DFT results

We ran MS-PBEl on S3 Sc5 Se1 Si1 (#8) and found that its density of states within about 0.2 eV of the Fermi level is 0.426 states/eV per atom.

We ran GGA-PBEsol on C2 Nb1 W1 (#160) and found that its density of states within about 0.2 eV of the Fermi level is 0.359 states/eV per atom and its mean Fermi velocity is 5.016 10⁵ m/s.

When Au1 Hf1 Zn2 (#216) is calculated with optB86b-vdW, the density of states within about 0.2 eV of the Fermi level is 0.341 states/eV per atom and the mean Fermi velocity is 6.937 10⁵ m/s.

We ran vdW-DF-C09 on C2 Hf3 N1 (#164) and found that its density of states within about 0.2 eV of the Fermi level is 0.159 states/eV per atom.

We ran GGA-PBEsol on the (0001) facet of Ag1 Au8 Zn6 (#148) (10.6 Å slab) and found that its density of states within about 0.2 eV of the Fermi level is 0.299 states/eV per atom.

We ran HISS on Al6 Ge2 Pt1 (#189) and found that its density of states within about 0.2 eV of the Fermi level is 0.216 states/eV per atom.

We ran MS2 on Al5Si (Cmmm) and found that its density of states within about 0.2 eV of the Fermi level is 0.386 states/eV per atom.

When nickel carbide (#182) ((10-10)-plane biaxial strain: +2.25%) is calculated with GGA-PBEsol, the density of states within about 0.2 eV of the Fermi level is 0.652 states/eV per atom, the energy relative to the unstrained cell is 8.709 meV/atom and the mean in-plane stress, positive in tension is 6.604 GPa.

We ran GGA-PBEsol on Co1 Nb4 (#72) and found that its density of states within about 0.2 eV of the Fermi level is 1.036 states/eV per atom.

When V5Ge (Cmmm) (on the lattice of V5Sn) is calculated with LDA, the density of states within about 0.2 eV of the Fermi level is 1.036 states/eV per atom.

When Nd1 Pd2 Sn2 (#139) (in the NdPd2Ge2 lattice) is calculated with r²SCAN (remark: doubtful: the cell isn't fully relaxed), the density of states within about 0.2 eV of the Fermi level is 1.281 states/eV per atom, the spin polarisation near the Fermi level is 57.13 % and the largest spin moment on one atom is 3.391 μB.

We ran rev-vdW-DF2 on N4 Nb1 Ti1 Zr2 (#25) and found that its density of states within about 0.2 eV of the Fermi level is 0.417 states/eV per atom.

When the (100) facet of Cu2 Mn1 Ni1 (#139) (7.0 Å slab) is calculated with r²SCAN, the density of states within about 0.2 eV of the Fermi level is 0.462 states/eV per atom, the spin polarisation near the Fermi level is -38.01 % and the largest spin moment on one atom is 4.126 μB.

When As1 S1 Sc4 Se1 Te1 (#10) is calculated with BEEF-vdW (remark: doubtful), the density of states within about 0.2 eV of the Fermi level is 0.519 states/eV per atom.

We ran BEEF-vdW on In4 Ir2 Mn1 (#166) (remark: not the ground state) and found that its density of states within about 0.2 eV of the Fermi level is 0.393 states/eV per atom, its spin polarisation near the Fermi level is -29.38 % and its largest spin moment on one atom is 3.624 μB.

When Ag1 Bi1 In2 S2 (#119) is calculated with PBEsol+D3(BJ), the density of states within about 0.2 eV of the Fermi level is 0.156 states/eV per atom.